Formula & Symmetry & Functional & C44 [GPa] & C55 [GPa] & C66 [GPa] & C14 [GPa] & C15 [GPa] & C16 [GPa] \\
\hline
Rb2SiP4O13 & P-1, #2 & r²SCAN & 11.2 & 23.0 & 38.9 & 6.0 & -11.2 & -14.9 \\